Task: estimate the r2SCAN+SOC result for Al4BNPAs3 in #8.
Answer: volume of the conventional unit cell 360.5 Å³ and number of atoms in the cell 20

Q: What does PET-MAD-S 1.6 (machine-learned potential) give for RbWP2F in P4/mmm?
A: The volume of the conventional unit cell is 98.90 Å³ and the number of formula units Z is 1.

Q: What does GFN1-xTB (tight binding) give for NiCu7 in #65?
A: The volume of the conventional unit cell (Z = 2) is 218.7 Å³ and the volume per atom is 13.67 Å³.

Q: What does PBE give for Tm3Ni8Si4 in #186?
A: The volume of the conventional unit cell is 420.3 Å³ and the number of formula units Z is 2.

Q: What does MS-B86bl give for MgSr in #221?
A: The volume of the conventional unit cell is 76.22 Å³, the number of formula units Z is 1 and the volume per atom is 38.11 Å³.

Task: estimate the PBE result for HfGeSi4N8 in I-4.
Answer: volume of the conventional unit cell (Z = 2) 306.2 Å³

Q: What does PET-MAD-S 1.6 (machine-learned potential) give for Y3InP4 in Pm-3m?
A: The volume of the conventional unit cell is 181.8 Å³, the number of atoms in the cell is 8 and the volume per atom is 22.73 Å³.

Task: estimate the SevenNet-0 (machine-learned potential) result for LaPdIn4Ga2 in P4/mmm.
Answer: volume of the conventional unit cell (Z = 1) 188.7 Å³ and volume per atom 23.59 Å³

Task: estimate the HSE06 result for Sn2Te3 in #62.
Answer: volume of the conventional unit cell (20 atoms) 673.4 Å³

Q: What does SevenNet-0 (machine-learned potential) give for Li7Cu in #225?
A: The volume of the conventional unit cell (32 atoms) is 551.8 Å³.

Q: What does PBEsol give for Al5P3Sb2 in R3m?
A: The volume of the conventional unit cell (hexagonal axes, 30 atoms) is 710.1 Å³ and the volume per atom is 23.67 Å³.

Q: What does PET-OMat-S (machine-learned potential) give for Fe2NiAs in I-4?
A: The volume of the conventional unit cell (Z = 8) is 393.2 Å³.

Task: estimate the r2SCAN result for Fe8Al in #139.
Answer: volume of the conventional unit cell (18 atoms) 214.2 Å³ and volume per atom 11.90 Å³

Q: What does r2SCAN+rVV10 give for oxygen difluoride (OF2) in #41?
A: The volume of the conventional unit cell is 166.3 Å³, the number of formula units Z is 4 and the volume per atom is 13.86 Å³.

Q: What does HSE06+D3 give for FeTe2O5Br in #14 (remark: D3 may have made this false)?
A: The volume of the conventional unit cell (72 atoms) is 1171 Å³.

Q: What does r2SCAN+rVV10 give for CdZnSeTe in #160?
A: The volume of the conventional unit cell (hexagonal axes, 12 atoms) is 338.9 Å³.

Q: What does HSEsol+SOC give for Ca2PdAu3Cd2 in P3m1?
A: The volume of the conventional unit cell (8 atoms) is 168.2 Å³.

Task: estimate the r2SCAN result for ScCuO2 in #63.
Answer: volume of the conventional unit cell 205.2 Å³ and number of formula units Z 4

Q: What does r2SCAN+rVV10 give for InNbF8 in P-1?
A: The volume of the conventional unit cell is 321.0 Å³ and the number of atoms in the cell is 20.

Q: What does LDA give for Bi2Te2Se in Immm?
A: The volume of the conventional unit cell (Z = 2) is 320.4 Å³.

Q: What does SevenNet-0 (machine-learned potential) give for Mg3Se2Te in #156?
A: The volume of the conventional unit cell (6 atoms) is 175.3 Å³.

Q: What does r2SCAN give for rock salt scandium monoantimonide in #225?
A: The volume of the conventional unit cell is 203.5 Å³ and the number of atoms in the cell is 8.

Q: What does r2SCAN give for TaWMo4 in #65?
A: The volume of the conventional unit cell is 192.0 Å³, the number of atoms in the cell is 12 and the volume per atom is 16.00 Å³.

Task: estimate the r2SCAN result for ScIr3B2 in #191.
Answer: volume of the conventional unit cell 77.10 Å³ and number of atoms in the cell 6